{"formula": "Hf2ZrN", "sg": "P63/mmc", "xc": "r2SCAN meta-GGA", "net moment [μB per atom]": 0.00}
{"formula": "Li7Mn3P5", "sg": "C2", "xc": "r2SCAN meta-GGA", "net moment [μB per atom]": 0.87}
{"formula": "Cu2MgO4", "sg": "C2/c", "xc": "r2SCAN meta-GGA", "net moment [μB per atom]": 0.00}
{"formula": "B7Se3", "sg": "C2/m", "xc": "r2SCAN+rVV10", "net moment [μB per atom]": 0.00}
{"formula": "SrCd2P2", "sg": "P-3m1", "xc": "r2SCANh", "net moment [μB per atom]": 0.00}
{"formula": "La2BI2", "sg": "P-3m1", "xc": "DFT (PBE)", "net moment [μB per atom]": 0.20}
{"formula": "ThPd5", "sg": "C2/m", "xc": "r2SCAN meta-GGA", "net moment [μB per atom]": 0.00}
{"formula": "Os5Cu3", "sg": "P-6m2", "xc": "r2SCAN meta-GGA", "net moment [μB per atom]": 0.00}
{"formula": "CaScReH6", "sg": "F-43m", "xc": "r2SCAN meta-GGA", "net moment [μB per atom]": 0.00}
{"formula": "ZnMoCl4", "sg": "C2/c", "xc": "r2SCAN+U+rVV10", "net moment [μB per atom]": 0.00}
{"formula": "trigonal barium disilicide", "xc": "DFT (PBE)", "net moment [μB per atom]": 0.00}
{"formula": "MgMn4Te5", "sg": "P63/mmc", "xc": "r2SCAN+rVV10", "net moment [μB per atom]": 0.00}
{"formula": "zinc indium sulfide (ZnIn2S4)", "sg": "P21/m", "xc": "r2SCAN meta-GGA", "net moment [μB per atom]": 0.00}
{"formula": "Hf2TiVMo2", "sg": "P2221", "xc": "DFT (PBE)", "net moment [μB per atom]": 0.00}
{"formula": "NdSb7Te2", "sg": "R-3m", "xc": "r2SCAN+rVV10", "remark": "4f moments left out", "net moment [μB per atom]": 0.00}
{"formula": "GdTe3", "sg": "Cmcm", "xc": "r2SCAN meta-GGA", "net moment [μB per atom]": 0.00}
{"formula": "EuAuP", "sg": "P63/mmc", "xc": "r2SCAN meta-GGA", "net moment [μB per atom]": 2.34}
{"formula": "CeNiZn", "sg": "P-62m", "xc": "r2SCAN meta-GGA", "net moment [μB per atom]": 0.15}
{"formula": "Sc2Ga3", "sg": "P4/m", "xc": "r2SCAN meta-GGA", "net moment [μB per atom]": 0.00}
{"formula": "LuCu2BS4", "sg": "I-42m", "xc": "r2SCAN meta-GGA", "net moment [μB per atom]": 0.00}
{"formula": "MgSnSb2Br4", "sg": "P3m1", "xc": "HSE06+D3", "net moment [μB per atom]": 0.00}
{"formula": "Sc2NiPdP2", "sg": "Pmn21", "xc": "r2SCAN meta-GGA", "net moment [μB per atom]": 0.00}
{"formula": "antimony arsenide (SbAs)", "sg": "Fm-3m", "xc": "r2SCAN+rVV10", "net moment [μB per atom]": 0.00}
{"formula": "Tb3ONSe2", "sg": "C2/m", "xc": "r2SCAN meta-GGA", "remark": "4f moments left out", "net moment [μB per atom]": 0.00}